Calculated properties

Sc2PdPtBiSb (I212121), temperature: 300, grain: 50 / Boltzmann equation in r2SCAN / mean κ_lat at T = 300 K obtained by solving the phonon Boltzmann equation with r2SCAN force constants 7.26 W/(m K) / minimum over directions of the lattice thermal conductivity κ_l at 300 K from r2SCAN Boltzmann transport 6.84 W/(m K) / κ_L,max/κ_L,min at 300 K (r2SCAN, BTE) 1.11 / mean phonon Γ/ω at 300 K (r2SCAN BTE) 0.57 % / relative coherence contribution to the lattice thermal conductivity at 300 K (BTE, r2SCAN) 0.96 % / r2SCAN orientationally averaged lattice thermal conductivity κ_lat for 50 nm grains at 300 K 2.7 W/(m K)
Na₃LaO₃ (R3̄), temperature: 300 / Boltzmann equation in r2SCAN / mean κ_lat at T = 300 K obtained by solving the phonon Boltzmann equation with r2SCAN force constants 2.91 W/(m K) / minimum over directions of the lattice thermal conductivity κ_l at 300 K from r2SCAN Boltzmann transport 2.23 W/(m K) / κ_L,max/κ_L,min at 300 K (r2SCAN, BTE) 1.46 / average frequency-normalised phonon broadening at 300 K at the r2SCAN level 4.5 % / relative coherence contribution to the lattice thermal conductivity at 300 K (BTE, r2SCAN) 15.39 %
CdAlSbSe (R3m), temperature: 300 / Boltzmann equation in r2SCAN+rVV10 / mean κ_lat at T = 300 K obtained by solving the phonon Boltzmann equation with r2SCAN force constants 8.72 W/(m K) / minimum over directions of the lattice thermal conductivity κ_l at 300 K from r2SCAN Boltzmann transport 7.51 W/(m K) / κ_L,max/κ_L,min at 300 K (r2SCAN, BTE) 1.24 / mean phonon Γ/ω at 300 K (r2SCAN BTE) 1.07 % / relative coherence contribution to the lattice thermal conductivity at 300 K (BTE, r2SCAN) 0.63 %
SrCaO₂ (R3̄m), temperature: 300, grain: 20 / Boltzmann equation in r2SCAN / mean κ_lat at T = 300 K obtained by solving the phonon Boltzmann equation with r2SCAN force constants 8.51 W/(m K) / minimum over directions of the lattice thermal conductivity κ_l at 300 K from r2SCAN Boltzmann transport 8.34 W/(m K) / κ_L,max/κ_L,min at 300 K (r2SCAN, BTE) 1.03 / mean phonon Γ/ω at 300 K (r2SCAN BTE) 2.37 % / relative coherence contribution to the lattice thermal conductivity at 300 K (BTE, r2SCAN) 2.20 % / r2SCAN orientationally averaged lattice thermal conductivity κ_lat for 20 nm grains at 300 K 3.9 W/(m K)